Simulation summary

Ca2 Cu1 O8 P2 (C2/m) / r²SCAN / energy above hull: 7 meV/atom / cohesive energy: 5.54 eV/atom / density: 3.33 g/cm³
Mg2 O6 V1 W1 (P21/c) / r2SCAN+U / hole mass (along b): 2.2 m_e / hole mass (at 4° from a): 2.8 m_e / hole mass (at 4° from the normal to the ab plane): 12 m_e